Simulation summary

D022 TiAl3 (space group I4/mmm) by DFT-LDA => conventional cell volume (8 atoms) 121.0 Å³
Sc2CrNi9 (space group P4/mmm) by DFT (r2SCAN) => volume of the unit cell (Z = 1) 143.0 Å³